Simulation summary

Calculations on NaCl-type ScO with DFT-PBEsol yield a line resistivity at 8 nm linewidth and 300 K (square cross-section) of 30.9 micro-ohm cm.